First-principles data

According to r2SCAN+rVV10, triclinic AsAtAu in No. 2 has a ΔE_hull of 42 meV/atom, a calculated density of 8.54 g/cm3 and a ΔHf (incl. SOC) of 0.033 eV/atom. At the r2SCAN+rVV10 level, tetragonal Al₂Se₃ in No. 109 shows a ΔE_hull of 25 meV/atom, an atomization energy per atom of 4.09 eV/atom and a calculated density of 3.55 g/cm3. As measured, Al2Se3 (defect wurtzite, P63mc) has a density of 3.91 g/cm³. As measured, Al2Se3 (phase not stated) has a cohesive energy of 3.93 eV per atom (heats of formation). According to r2SCAN+rVV10, Rb6H2I3Br in C2/m has a ΔE_hull of 38 meV/atom, an atomization energy per atom of 2.53 eV/atom, a calculated density of 3.38 g/cm3 and a ΔHf (incl. SOC) of -1.233 eV/atom. At the r2SCAN+U+rVV10 level, C14H26CoO20S2 in P-1 shows a ΔE_hull of 102 meV/atom and a calculated density of 1.86 g/cm3. According to r2SCAN+rVV10, triclinic Br₈CsHg₂Pu in No. 2 has a ΔE_hull of 61 meV/atom, an atomization energy per atom of 2.71 eV/atom, a calculated density of 5.49 g/cm3 and a ΔHf (incl. SOC) of -1.211 eV/atom. According to r2SCAN, cubic FH₃K₄ in No. 221 has a ΔE_hull of 9 meV/atom, an atomization energy per atom of 2.35 eV/atom and a calculated density of 1.75 g/cm3. At the r2SCAN level, NaBeAs in P63/mmc shows a ΔE_hull of 0.0 meV/atom, an atomization energy per atom of 3.12 eV/atom and a calculated density of 3.17 g/cm3. Experimentally, it has a density of 3.16 g/cm³ (Ni2In type, directly measured density). According to r2SCAN, cubic K₂O₆PuY in No. 225 has a ΔE_hull of 0.0 meV/atom, an atomization energy per atom of 5.35 eV/atom, a calculated density of 5.51 g/cm3 and a ΔHf (incl. SOC) of -2.802 eV/atom. At the r2SCAN level, rhombohedral CuF₂Na in No. 166 shows a ΔE_hull of 100 meV/atom, an atomization energy per atom of 3.78 eV/atom and a calculated density of 3.73 g/cm3. According to r2SCAN, trigonal AgH₆Rb₂Rh in No. 164 has a ΔE_hull of 7 meV/atom, an atomization energy per atom of 2.68 eV/atom and a calculated density of 3.93 g/cm3. At the r2SCAN+rVV10 level, cubic Br₆Fr₂KY in No. 225 shows a ΔE_hull of 4 meV/atom, a calculated density of 4.41 g/cm3 and a ΔHf (incl. SOC) of -2.096 eV/atom. According to r2SCAN+rVV10, triclinic PS₂Se₂Y in No. 2 has a ΔE_hull of 18 meV/atom, an atomization energy per atom of 4.34 eV/atom and a calculated density of 3.66 g/cm3. At the r2SCAN level, cubic CoH₆KRb₂ in No. 225 shows a ΔE_hull of 0.0 meV/atom, an atomization energy per atom of 2.39 eV/atom and a calculated density of 3.13 g/cm3. At the r2SCAN level, tetragonal Cs₃H₈Re in No. 121 shows a ΔE_hull of 0.0 meV/atom, an atomization energy per atom of 2.66 eV/atom, a calculated density of 4.82 g/cm3 and a ΔHf (incl. SOC) of -0.301 eV/atom. At the r2SCAN level, Rb2GdGaSi4O12 in C2/c shows a ΔE_hull of 0.0 meV/atom, an atomization energy per atom of 6.00 eV/atom and a calculated density of 3.78 g/cm3. According to r2SCAN+rVV10, triclinic C₂₃H₁₅NO in No. 2 has a ΔE_hull of 223 meV/atom, an atomization energy per atom of 5.48 eV/atom and a calculated density of 1.46 g/cm3. At the r2SCAN+U level, monoclinic Ba₂CoO₅Y in No. 14 shows a ΔE_hull of 2 meV/atom and a calculated density of 5.59 g/cm3. At the r2SCAN level, beta-HfMo2O8 in C2/c shows a ΔE_hull of 0.0 meV/atom, an atomization energy per atom of 6.22 eV/atom, a calculated density of 5.83 g/cm3 and a ΔHf (incl. SOC) of -2.546 eV/atom. At the r2SCAN level, B2AsP in I-42d shows a ΔE_hull of 17 meV/atom, an atomization energy per atom of 4.95 eV/atom and a calculated density of 4.19 g/cm3. At the r2SCAN level, monoclinic ClF₆K₂ in No. 12 shows a ΔE_hull of 38 meV/atom, an atomization energy per atom of 2.61 eV/atom and a calculated density of 2.81 g/cm3. At the r2SCAN+rVV10 level, monoclinic F₄O₂Zn₂ in No. 12 shows a ΔE_hull of 76 meV/atom, an atomization energy per atom of 3.48 eV/atom and a calculated density of 3.90 g/cm3. According to r2SCAN+U, Tl2PuI4Br2 in P-1 has a ΔE_hull of 50 meV/atom and a calculated density of 5.77 g/cm3. According to r2SCAN, trigonal H₆IrLiRb₂ in No. 164 has a ΔE_hull of 0.0 meV/atom, an atomization energy per atom of 2.94 eV/atom, a calculated density of 4.11 g/cm3 and a ΔHf (incl. SOC) of -0.522 eV/atom. According to r2SCAN+rVV10, rhombohedral I₆In₂PrTl in No. 146 (remark: 4f levels left out) has a ΔE_hull of 84 meV/atom, a calculated density of 4.86 g/cm3 and a ΔHf (incl. SOC) of -0.919 eV/atom.